crystal  symmetry  case  functional  total (electronic + ionic) dielectric constant passed to AMSET  effective polar optical phonon energy [meV]
CaPbSnSe3  P3m1  temperature: 600, bands: hse06, carriers: electrons, doping: 19  phonons at Γ and the response to a field (r²SCAN+rVV10)  72.9  20